Calculated properties

Calculations on CoGe4Ir3Y2 (space group No. 115) with r2SCAN yield a n(Y 4d) per atom summed over filled states of 2.0, a centroid of the occupied Y 4d PDOS (E_F = 0) of -2.75 eV, a n(Co 3d) per atom summed over filled states of 7.9, a centroid of the occupied Co 3d PDOS (E_F = 0) of -1.71 eV, a n(Ir 5d) per atom summed over filled states of 8.1 and a centroid of the occupied Ir 5d PDOS (E_F = 0) of -3.16 eV.
Calculations on K2MoNa2O12W3 (space group No. 38) with HSE06 yield a maximum absolute site-projected moment within Mo spheres of 0.86 μB and a maximum absolute site-projected moment within W spheres of 0.12 μB.
Calculations on InAl2As2P (space group P3m1) with r2SCAN yield a lowest optical phonon frequency at Γ (imaginary shown as negative) of 54.97 1/cm.
Calculations on the sulfur-vacancy pair (S_{P}–V_{P}) in zinc-blende gallium phosphide (space group No. 216) with HSE06 (remark: the host may rearrange around S_P–v_P(0); S_P–v_P can rearrange into a lower defect) yield a metastable (1+/0) CTL above the VBM of 0.67 eV and a metastable (1+/0) CTL below the CBM of 1.57 eV.
With r2SCAN + SOC, we obtain for HgCd3O4 (space group Pmn21) (remark: The undoped crystal's own electrons and holes change the coefficient by 10 μV/K or more up to 10²⁰ per cm³ at 300 K, up to 10²⁰ at 600 K and up to 10²¹ at 900 K, and the second set's often at heavier doping and lower temperature too. Those values, of which some even have their sign reversed, hang on the gap, and on giving electrons and holes the same relaxation time. r2SCAN usually makes a gap too narrow. HSE06 gives these bands a gap of 0.56 eV) an undoped thermopower S at 300 K with relaxation time inversely proportional to the DOS of -116 μV K⁻¹, an undoped thermopower S at 600 K with relaxation time inversely proportional to the DOS of -79 μV K⁻¹ and an undoped thermopower S at 900 K with relaxation time inversely proportional to the DOS of -66 μV K⁻¹.
In the lab, LaB6 (Pm-3m) shows a formation enthalpy of -400.4 kJ/mol, or -0.5928 eV/atom (298 K, solution calorimetry in Pt). With RPBE, we obtain for lanthanum hexaboride (space group No. 221) a formation energy per atom of -0.6 eV/atom.
With r2SCAN + SOC, we obtain for MnPd4PtP (space group P4/mmm) a spin magnetization of 0.51 T.
Calculations on Ca2Mg3H10 (space group C2/m) with r2SCAN yield an effective electron mass in the b direction of 0.48 mₑ, a conduction-band effective mass at 15° from the c axis of 0.90 mₑ and an electron effective mass at 15° from the normal to the bc plane of 2.0 mₑ.
Calculations on neutral antisite scandium on the palladium sublattice (Sc_{Pd}) in Ga5PdSc (space group No. 123) (28-atom simulation cell, with respect to the elemental phases) with HSE06 (remark: doubtful: it includes the strain energy of another functional's geometry) yield a formation energy of 2.5 eV.
Calculations on K2O11Ta4 (space group No. 167) with r2SCAN yield an energy separation ΔE to the next valence band of 0.00 eV.
Calculations on holes in AsO5Ta (space group No. 85) with HSE06 + SOC yield a S at carrier concentration 1e+18 cm⁻³ and T = 900 K of 888 μV K⁻¹, a S at carrier concentration 1e+19 cm⁻³ and T = 900 K of 690 μV K⁻¹, a S at carrier concentration 1e+20 cm⁻³ and T = 900 K of 491 μV K⁻¹ and a S at carrier concentration 1e+21 cm⁻³ and T = 900 K of 293 μV K⁻¹.
With r2SCAN, we obtain for rubidium hydrogen selenate (space group No. 1) a centre wavenumber of the strongest Raman band of 829 1/cm, an integrated intensity of the strongest Raman line as a percentage of the total of 11, a Raman efficiency of the strongest peak of 45 ×10⁻⁹ per cm per sr, a total Raman scattering efficiency of 410 ×10⁻⁹ per cm per sr and an average electronic dielectric constant of 2.37.
Calculations on TaNbS4 (space group P-6m2) with r2SCAN+rVV10 yield a volume-normalized absorption cross section of a small nanosphere in water (400–700 nm) of 5.6 μm²/μm³ and a volume-normalized absorption cross section of a small nanosphere in water (700–1350 nm) of 2.2 μm²/μm³.
With PET-OMat-S (machine-learned potential), we obtain for B2GePTi4 (space group No. 187) a shear modulus (VRH average) of 81.99 GPa, a modulus of elasticity (Hill average) of 205.2 GPa, an elastic stiffness coefficient c11 of 218.4 GPa, an elastic stiffness coefficient c12 of 86.24 GPa, an elastic stiffness coefficient c13 of 96.53 GPa and an elastic stiffness coefficient c33 of 245.1 GPa.
Calculations on C5H5ON3 (space group No. 2) with r2SCAN+rVV10 yield a modulus of elasticity in shear of 8.5 GPa, an elastic modulus of 21.7 GPa, a Poisson ratio of 0.29, a mass density of 1.59 g/cc, a bulk modulus −V(∂P/∂V) of 14.7 GPa and a universal elastic anisotropy (A_U) of 8.4.
With r2SCAN+rVV10 with HSE06 band edges, we obtain for monolayer WSi2N4 on Pt3Sn(111) (remark: this method failed a lab check: a barrier's change between two contacts, against spectra) a Φ_Bn of 1.322 eV and a Φ_Bp of 1.372 eV.